Zr4Cu3 (space group I4/mmm) by r2SCAN → elongation of the Wulff polyhedron 1, flatness of the minimum-surface-energy crystal shape 1.08, largest {hkl} Wulff area fraction 40 %, Wulff-shape surface energy Σγ_hkl A_hkl/ΣA_hkl 1.799 J/m2, 5 nm particle formation energy 0.137 eV atom⁻¹, Wulff shape sphericity Ψ 0.96
stannite SnBeCu2Se4 (space group No. 121) by r2SCAN+rVV10 → elongation of the Wulff polyhedron 1, flatness of the minimum-surface-energy crystal shape 1.07, largest {hkl} Wulff area fraction 34 %, Wulff-shape surface energy Σγ_hkl A_hkl/ΣA_hkl 0.58 J/m2, 5 nm particle formation energy -0.369 eV atom⁻¹, Wulff shape sphericity Ψ 0.96
Al2Ba3O6 (space group No. 139) by r2SCAN+rVV10 (remark: with most of the surface rearranged) → elongation of the Wulff polyhedron 1, flatness of the minimum-surface-energy crystal shape 1.29, Wulff-shape surface energy Σγ_hkl A_hkl/ΣA_hkl 0.68 J/m2, 5 nm particle formation energy -2.996 eV atom⁻¹, Wulff shape sphericity Ψ 0.863
Sc5Ru3 (space group P63/mcm) by r2SCAN → elongation of the Wulff polyhedron 1, flatness of the minimum-surface-energy crystal shape 1.16, largest {hkl} Wulff area fraction 28 %, Wulff-shape surface energy Σγ_hkl A_hkl/ΣA_hkl 1.423 J/m2, 5 nm particle formation energy -0.242 eV atom⁻¹, Wulff shape sphericity Ψ 0.97
RuSr3O6 (space group No. 14) by r2SCAN → elongation of the Wulff polyhedron 1.01, flatness of the minimum-surface-energy crystal shape 1.03, largest {hkl} Wulff area fraction 21 %, Wulff-shape surface energy Σγ_hkl A_hkl/ΣA_hkl 0.87 J/m2, 5 nm particle formation energy -2.231 eV atom⁻¹, Wulff shape sphericity Ψ 0.95
MnP-type molybdenum monoarsenide by r2SCAN → elongation of the Wulff polyhedron 1.11, flatness of the minimum-surface-energy crystal shape 1.08, largest {hkl} Wulff area fraction 53 %, Wulff-shape surface energy Σγ_hkl A_hkl/ΣA_hkl 1.253 J/m2, 5 nm particle formation energy -0.094 eV atom⁻¹, Wulff shape sphericity Ψ 0.89
Ta6LiO15 (space group No. 26) by r2SCAN (remark: with most of the surface rearranged) → elongation of the Wulff polyhedron 1.43, flatness of the minimum-surface-energy crystal shape 1.11, largest {hkl} Wulff area fraction 47 %, Wulff-shape surface energy Σγ_hkl A_hkl/ΣA_hkl 0.962 J/m2, 5 nm particle formation energy -2.836 eV atom⁻¹
Al2MgGeN4 (space group No. 121) by r2SCAN → elongation of the Wulff polyhedron 1, flatness of the minimum-surface-energy crystal shape 1, largest {hkl} Wulff area fraction 64 %, Wulff-shape surface energy Σγ_hkl A_hkl/ΣA_hkl 2.247 J/m2, 5 nm particle formation energy -0.940 eV atom⁻¹, Wulff shape sphericity Ψ 0.90